v2-sregTM run on tetragonal MgPdAu6 [I4/mmm], ε_biax = -2.4% in the (001) plane finished: optical reflectivity at a wavelength of 589 nm = 63.20 %, optical constant n at 589 nm = 1.683, extinction coefficient at 589 nm = 3.330, optical constant n at 193 nm = 1.423, extinction coefficient at 193 nm = 1.512
r2SCAN run on Sr2InGaO5 [Cmc21] finished: main component Vzz of the EFG tensor at In = 11.6 ×10²¹ V/m², EFG asymmetry parameter η at the In site = 0.69, In quadrupolar coupling constant CQ (absolute value) = 216 MHz, maximum indium nuclear quadrupole resonance (NQR) frequency = 34.6 MHz, main component Vzz of the EFG tensor at Ga = 3.20 ×10²¹ V/m², EFG asymmetry parameter η at the Ga site = 0.67
PBEsol run on monoclinic Li2SiSe3 [Cc] finished: V/N = 22.4 Å³ per atom
r2SCAN+rVV10 run on orthorhombic GeSe2 [Ibam] finished: ΔE_hull = 40 meV/atom, cohesion energy = 3.42 eV per atom, density = 4.40 g/cm³; vs observed: GeSe2 (layered, α-GeS2 type, P21/c): density = 4.39 g/cm³; GeSe2 (phase not stated): cohesive energy = 3.14 eV per atom (heats of formation)
r2SCAN+rVV10 run on Sr8P5 [C2/m] finished: spontaneous magnetization = 0.020 T, DOS spin polarization at EF = 59 %
r2SCAN run on orthorhombic La5Al2 [Ibam] finished: ωp = 2.37 eV, rms Fermi velocity ⟨v_F²⟩^(1/2) = 2.54 ×10⁵ m/s, product of resistivity and mean free path = 23.9 ×10⁻¹⁶ Ω m², smallest intraband plasma frequency = 2.02 eV, maximum Drude plasma frequency = 2.88 eV, ρ0λ along the best axis = 17.0 ×10⁻¹⁶ Ω m²
r2SCAN+rVV10 run on cubic BaSe (100) with a B1 NdS (100) overlayer (remark: this method failed a lab check: work of separation) finished: work of separation = 0.516 J/m2
SevenNet-0 (machine-learned potential) run on tetragonal CoNiCu [P4mm] finished: lowest zone-center optical phonon frequency (negative if imaginary) = 80.22 cm⁻¹
r2SCAN run on Sc3As2Se [Immm] finished: bulk modulus = 90 GPa
r2SCAN run on tetragonal K3PtH5 [P4/mbm] finished: ΔEf = -0.44 eV per atom
r2SCAN+rVV10 run on orthorhombic Tl2MgTe2 [Ibam] finished: NN Mg–Te separation = 2.80 angstrom, NN Tl–Te separation = 3.33 angstrom
r2SCAN+DMFT at 600 K with a fixed double counting run on trigonal CoBi3 [P-3m1], double counting: fixed, bands: r2scan, kelvin: 600 finished: share of the density of states projected onto magnetic ions at the poorer gap edge in dynamical mean-field theory (0 if there is no gap or a wide band sets it) = 0.00 %
r2SCAN+rVV10 run on orthorhombic La6SiP4 [Cmcm] finished: ΔE_hull = 3 meV/atom, cohesion energy = 5.52 eV per atom, density = 5.11 g/cm³
HSEsol run on cubic SrPo(110) surface [Fm-3m], 11.9 Å thick film finished: theoretical smallest direct gap = 1.554 eV
LDA run on cubic HfAg4Zn [F-43m] finished: DOS near EF (about ±0.2 eV) = 0.299 states/eV per atom
r2SCAN+rVV10 run on trigonal Ba3P [P-31m] finished: interlayer slip barrier per unit area = 1.16 meV/Å², interlayer sliding barrier (at the harder gap if there are two) = 1.16 meV/Å²
r2SCAN run on trigonal MgAg3Ga7 [P3m1] finished: hyperbolic bandwidth = 0.00 eV, average interband dielectric loss factor ε″ over the 800–2500 nm band = 89
r2SCAN+rVV10 run on cubic CaS (100) with a hexagonal Al5C3N (0001) overlayer finished: work of separation = 0.618 J/m2, shortest distance across the interface = 2.49 angstrom, interface dipole Δ = 0.676 eV
r2SCAN+rVV10 with HSE06 band edges run on CdCl2 on phosphorene finished: CBO (CdCl2 relative to phosphorene) = 0.296 eV
r2SCAN+D3(BJ)-ATM run on La4SeS3 [Pm-3m] finished: V/N = 26.0 Å³ per atom
r2SCAN run on orthorhombic LaMg2Ga [Cmcm] finished: ΔEf = -0.37 eV per atom
r2SCAN+rVV10 run on cubic InP (110) with a hcp Er (0001) overlayer (remark: this method failed a lab check: work of separation) finished: work of separation = 2.47 J/m2
HSE06 run on rhombohedral Sc2S3(11-26) surface [R-3], terminated by 2 S over ScS, from the bulk band edges finished: surface ionization potential (IP) = 6.21 eV
r2SCAN run on tetragonal SrTi2Pt2 [I4/mmm] finished: shear modulus = 43.7 GPa, Young's modulus = 116 GPa, Poisson's ratio σ = 0.32, density = 9.10 g/cm³, bulk modulus B = 108 GPa, A^U = 0.16
r2SCAN run on Hf2NiAs [P21/m] finished: V/N = 17.0 Å³ per atom
r2SCAN+U ΔSCF, scaled to measurement run on monoclinic Na3GdI6 [C2] finished: estimated E_abs (Ce³⁺, lowest 4f→5d) = 3.20 eV
r2SCAN+U run on Ba2Mn0.25Zn0.75ReO6 [Fm-3m], disordered solid solution finished: V/N = 13.4 Å³ per atom
PBEsol+DMFT run on monoclinic VCrP8 [C2], in the TiCrP8 lattice finished: theoretical Eg = 0.00 eV
PET-OMat-S (machine-learned potential) run on monoclinic KGaSe2 [C2/c] (remark: without LO-TO splitting) finished: highest optical phonon frequency at Γ = 270 cm⁻¹
PBEsol run on LiRbK2OI2 [I4mm] finished: CBM effective mass = 0.35 m₀
r2SCAN run on TiV2O6 [P42/mnm] finished: bulk modulus = 251 GPa
r2SCAN run on orthorhombic Zr6Zn5Sn [Immm] finished: average interband dielectric loss factor ε″ over the 800–2500 nm band = 36